First-principles data

According to SevenNet-l3i5 (machine-learned potential), hexagonal mercury sulfide (HgS) (No. 186) has a volume of the unit cell of 541.8 Å³ and a number of formula units Z of 10.

According to vdW-DF-cx, Sr2CdGe2OS6 (P-421m) has a volume of the unit cell (24 atoms) of 568.6 Å³.